Calculated properties

Calculations on Cs₂AgCl₃ [Pnma] with r²SCAN+rVV10 shifted to the HSE06 gap yield a refractive index at long wavelengths of 1.69, an electronic permittivity of 2.85, a refractive index at 589 nm of 1.71, a birefringence at long wavelengths of 0.013, a birefringence at 589 nm of 0.017 and a Abbe number of 40. With r²SCAN shifted to the HSE06 gap, we obtain for K₂Ag(CO₃)₂ [C2/m] a refractive index at long wavelengths of 2.47, an electronic permittivity of 6.10, a birefringence at long wavelengths of 1.949, a birefringence at 589 nm of 0.244, an onset of direct absorption at 1 per μm of 1.88 eV and a theoretical onset above band gap of 0.02 eV. Calculations on RbAuBr2Cl [I4/mmm] with r²SCAN+rVV10 shifted to the HSE06 gap yield a refractive index at long wavelengths of 3.68, an electronic permittivity of 13.6, a birefringence at long wavelengths of 2.256, a birefringence at 589 nm of 1.169, an onset of direct absorption at 1 per μm of 0.65 eV and a theoretical onset above band gap of 0.05 eV. Calculations on Cs₂SnI₄Br₂ [C2/m] with r²SCAN+rVV10 shifted to the HSE06 gap yield a refractive index at long wavelengths of 2.08, an electronic permittivity of 4.32, a refractive index at 589 nm of 2.20, a birefringence at long wavelengths of 0.123, a birefringence at 589 nm of 0.145 and an onset of direct absorption at 1 per μm of 1.60 eV. Calculations on RbK2PuBr6 [P21/c] with r²SCAN+rVV10 shifted to the HSE06 gap yield a refractive index at long wavelengths of 1.64, an electronic permittivity of 2.69, a refractive index at 589 nm of 1.66, a birefringence at long wavelengths of 0.007, a birefringence at 589 nm of 0.008 and a Abbe number of 46. With r²SCAN shifted to the HSE06 gap, we obtain for TlIr(SO₄)₂ [P-3] a refractive index at long wavelengths of 1.83, an electronic permittivity of 3.35, a refractive index at 589 nm of 1.86, a birefringence at long wavelengths of 0.007, a birefringence at 589 nm of 0.005 and a Abbe number of 39. Calculations on C12H14CoLiN10O2 [C2/c] with r²SCAN+rVV10 shifted to the HSE06 gap yield a refractive index at long wavelengths of 1.62, an electronic permittivity of 2.62, a refractive index at 589 nm of 1.64, a birefringence at long wavelengths of 0.144, a birefringence at 589 nm of 0.152 and a Abbe number of 43. Calculations on CsRuSe₂ [C2/c] with r²SCAN+rVV10 shifted to the HSE06 gap yield a refractive index at long wavelengths of 2.97, an electronic permittivity of 8.81, a refractive index at 589 nm of 3.21, a birefringence at long wavelengths of 0.827, a birefringence at 589 nm of 1.222 and an onset of direct absorption at 1 per μm of 1.25 eV. Calculations on KPb2InBr6 [R3] with r²SCAN shifted to the HSE06 gap + SOC yield a refractive index at long wavelengths of 2.15, an electronic permittivity of 4.62, a refractive index at 589 nm of 2.36, a birefringence at long wavelengths of 0.053, a birefringence at 589 nm of 0.081 and an onset of direct absorption at 1 per μm of 2.29 eV. With r²SCAN+rVV10 shifted to the HSE06 gap, we obtain for Ba5SiSb2 [Pnma] a refractive index at long wavelengths of 3.47, an electronic permittivity of 12.0, a refractive index at 589 nm of 3.55, a birefringence at long wavelengths of 0.193, a birefringence at 589 nm of 0.373 and an onset of direct absorption at 1 per μm of 1.00 eV. With r²SCAN shifted to the HSE06 gap + SOC, we obtain for RbBiZnS₃ [P2₁/m] a refractive index at long wavelengths of 2.49, an electronic permittivity of 6.20, a refractive index at 589 nm of 2.85, a birefringence at long wavelengths of 0.296, a birefringence at 589 nm of 0.569 and an onset of direct absorption at 1 per μm of 2.26 eV. With r²SCAN shifted to the HSE06 gap, we obtain for Fr₃MoH₈ [I-42m] a refractive index at long wavelengths of 1.86, an electronic permittivity of 3.45, a refractive index at 589 nm of 1.90, a birefringence at long wavelengths of 0.006, a birefringence at 589 nm of 0.012 and a Abbe number of 23. With r²SCAN+U shifted to the HSE06 gap, we obtain for V₂OF₅ [P1] a refractive index at long wavelengths of 1.81, an electronic permittivity of 3.27, a refractive index at 589 nm of 1.90, a birefringence at long wavelengths of 0.127, a birefringence at 589 nm of 0.160 and a Abbe number of 9.3. With r²SCAN shifted to the HSE06 gap, we obtain for PbTe5O11 [C2/c] a refractive index at long wavelengths of 2.13, an electronic permittivity of 4.54, a refractive index at 589 nm of 2.20, a birefringence at long wavelengths of 0.101, a birefringence at 589 nm of 0.116 and a Abbe number of 23. With r²SCAN+rVV10 shifted to the HSE06 gap, we obtain for CsK₂OI [P4/mmm] a refractive index at long wavelengths of 1.76, an electronic permittivity of 3.10, a refractive index at 589 nm of 1.82, a birefringence at long wavelengths of 0.054, a birefringence at 589 nm of 0.002 and an onset of direct absorption at 1 per μm of 2.22 eV. With r²SCAN shifted to the HSE06 gap, we obtain for Mg₄ZrN₄ [P-1] a refractive index at long wavelengths of 2.31, an electronic permittivity of 5.34, a refractive index at 589 nm of 2.43, a birefringence at long wavelengths of 0.088, a birefringence at 589 nm of 0.092 and an onset of direct absorption at 1 per μm of 2.77 eV. With r²SCAN shifted to the HSE06 gap, we obtain for LiPdGeO₄ [Imma] a refractive index at long wavelengths of 2.30, an electronic permittivity of 5.31, a refractive index at 589 nm of 2.62, a birefringence at long wavelengths of 0.135, a birefringence at 589 nm of 0.324 and an onset of direct absorption at 1 per μm of 2.31 eV. With r²SCAN shifted to the HSE06 gap + SOC, we obtain for Ba2BiAt [R-3m] a refractive index at long wavelengths of 2.72, an electronic permittivity of 7.37, a refractive index at 589 nm of 2.82, a birefringence at long wavelengths of 0.041, a birefringence at 589 nm of 0.353 and an onset of direct absorption at 1 per μm of 1.19 eV. With r²SCAN shifted to the HSE06 gap + SOC, we obtain for ordered RbYTe₁.₅S₀.₅ [P3m1] a refractive index at long wavelengths of 2.42, an electronic permittivity of 5.85, a refractive index at 589 nm of 2.71, a birefringence at long wavelengths of 0.126, a birefringence at 589 nm of 0.260 and an onset of direct absorption at 1 per μm of 2.58 eV. With r²SCAN shifted to the HSE06 gap, we obtain for TlY(SeO₄)₂ [C2/m] a refractive index at long wavelengths of 1.71, an electronic permittivity of 2.92, a refractive index at 589 nm of 1.73, a birefringence at long wavelengths of 0.039, a birefringence at 589 nm of 0.041 and a Abbe number of 42. With r²SCAN+U+rVV10 shifted to the HSE06 gap, we obtain for AgMn₅Cl₁₂ [C2/m] a refractive index at long wavelengths of 2.24, an electronic permittivity of 5.04, a refractive index at 589 nm of 1.97, a birefringence at long wavelengths of 0.594, a birefringence at 589 nm of 0.120 and an onset of direct absorption at 1 per μm of 1.01 eV. Calculations on MnTa₄Se₈ [F-43m] with r²SCAN shifted to the HSE06 gap yield a refractive index at long wavelengths of 3.74, an electronic permittivity of 14.0, a refractive index at 589 nm of 2.93, an onset of direct absorption at 1 per μm of 0.87 eV, a theoretical onset above band gap of 0.08 eV and an onset of direct absorption at 10 per μm of 1.23 eV. With r²SCAN+rVV10 shifted to the HSE06 gap, we obtain for RbZnO [Immm] a refractive index at long wavelengths of 1.87, an electronic permittivity of 3.48, a refractive index at 589 nm of 1.92, a birefringence at long wavelengths of 0.115, a birefringence at 589 nm of 0.181 and an onset of direct absorption at 1 per μm of 1.86 eV. With r²SCAN+rVV10 shifted to the HSE06 gap, we obtain for Y₂TiTe₄ [C2/m] a refractive index at long wavelengths of 3.08, an electronic permittivity of 9.50, a refractive index at 589 nm of 3.23, a birefringence at long wavelengths of 0.399, a birefringence at 589 nm of 0.179 and an onset of direct absorption at 1 per μm of 1.46 eV. Calculations on SrGa₂GeO₆ [C2/c] with r²SCAN shifted to the HSE06 gap yield a refractive index at long wavelengths of 1.73, an electronic permittivity of 2.98, a refractive index at 589 nm of 1.75, a birefringence at long wavelengths of 0.078, a birefringence at 589 nm of 0.081 and a Abbe number of 42. Calculations on YFeGe₂O₇ [C2/m] with r²SCAN+U shifted to the HSE06 gap yield a refractive index at long wavelengths of 1.88, an electronic permittivity of 3.53, a refractive index at 589 nm of 1.92, a birefringence at long wavelengths of 0.050, a birefringence at 589 nm of 0.056 and a Abbe number of 31. With r²SCAN+U+rVV10 shifted to the HSE06 gap, we obtain for NiO2 [R-3m] a refractive index at long wavelengths of 2.81, an electronic permittivity of 7.91, a refractive index at 589 nm of 3.15, a birefringence at long wavelengths of 0.673, a birefringence at 589 nm of 0.859 and a Abbe number of 6.1. Calculations on LaCeO₂Br₂ [P4mm] with r²SCAN+rVV10 shifted to the HSE06 gap yield a refractive index at long wavelengths of 1.95, an electronic permittivity of 3.79, a refractive index at 589 nm of 1.97, a birefringence at long wavelengths of 0.040, a birefringence at 589 nm of 0.042 and a Abbe number of 52. With r²SCAN+rVV10 shifted to the HSE06 gap, we obtain for CsGd₂CuSeS₃ [Cmcm] a refractive index at long wavelengths of 2.43, an electronic permittivity of 5.91, a refractive index at 589 nm of 2.61, a birefringence at long wavelengths of 0.116, a birefringence at 589 nm of 0.163 and an onset of direct absorption at 1 per μm of 2.84 eV. Calculations on GdMoO4Cl [C2/m] with r²SCAN shifted to the HSE06 gap yield a refractive index at long wavelengths of 1.96, an electronic permittivity of 3.84, a refractive index at 589 nm of 2.01, a birefringence at long wavelengths of 0.118, a birefringence at 589 nm of 0.130 and a Abbe number of 28. Calculations on C₈H₈NO₉Pr [P-1] with r²SCAN+rVV10 shifted to the HSE06 gap yield a refractive index at long wavelengths of 1.77, an electronic permittivity of 3.13, a refractive index at 589 nm of 1.82, a birefringence at long wavelengths of 0.285, a birefringence at 589 nm of 0.327 and a Abbe number of 22. Calculations on Rb2CeAcS4 [P2/m] with r²SCAN+rVV10 shifted to the HSE06 gap yield a refractive index at long wavelengths of 1.95, an electronic permittivity of 3.81, a refractive index at 589 nm of 2.00, a birefringence at long wavelengths of 0.079, a birefringence at 589 nm of 0.090 and a Abbe number of 29.